Simulation summary

| compound | symmetry | case | functional | result |
|---|---|---|---|---|
| Fm-3m PbTe(100) on R-3c LaAlO3(01-12) | - | - | r²SCAN+rVV10 with HSE06 band edges | hole barrier from the film into the substrate 1.88 eV; electron barrier from the substrate into the film -2.98 eV |
| AgZnGaS₃ | Cm, #8 | n-type conduction | r²SCAN with spin–orbit coupling | peak thermoelectric power factor per relaxation time at 300 K 1.8 ×10¹⁰ W/(m K² s); peak thermoelectric power factor per relaxation time at 600 K 4.8 ×10¹⁰ W/(m K² s); peak thermoelectric power factor per relaxation time at 900 K 9.8 ×10¹⁰ W/(m K² s) |
| La₄Al₃ | P6/mmm, #191 | wavelength: 350, thickness: 10 | DFT (PBEsol) | CIELAB b* 2; chroma in the L*a*b* color space 2; flat-surface solar absorptance 29 %; luminous transmittance in daylight (10 nm film) 17 %; width of the photon-energy range with indefinite permittivity 0.00 eV; variation of reflectance R with polarisation at 350 nm 4 points |
| C₂₂H₁₈CuN₂O₁₈Yb₂ | P1̄, #2 | - | r²SCAN+rVV10 | principal EFG component V_zz at the N site -5.64 ×10²¹ V/m²; η of the EFG at N 0.08; N NQCC (absolute value) 2.79 MHz; highest ν_NQR(N) 2.14 MHz; principal EFG component V_zz at the Cu site -9.12 ×10²¹ V/m²; η of the EFG at Cu 0.49 |